Computed values

## Cd1 F2 [#156]
rVV10 results
cell volume (Z = 3): 126.2 Å³

## rhombohedral Bi
SevenNet-0 (machine-learned potential) results
cell volume (hexagonal axes): 215.5 Å³
number of atoms in the cell: 6

## B1 In1 P1 Sb1 [#160]
PBE+D3(BJ) results
unit-cell volume (hexagonal axes): 259.4 Å³
number of formula units Z: 3

## Br2 S1 Sr2 [#12]
r²SCAN+rVV10 results
unit cell volume: 324.2 Å³
number of atoms in the cell: 10
volume per atom: 32.42 Å³